Calculated properties

The 155Gd Mössbauer spectrum of CaCu5-type GdCu5 was studied in r2SCAN, where its gadolinium isomer shift δIS (rel. to source in SmPd3 matrix) equals 0.28 mm/s, its Gd quadrupole coupling constant equals 5.19 mm/s, its electric field gradient (EFG) Vzz at gadolinium nuclei equals 11.8 ×10²¹ V/m² and its EFG asymmetry parameter η at the Gd site equals 0.00.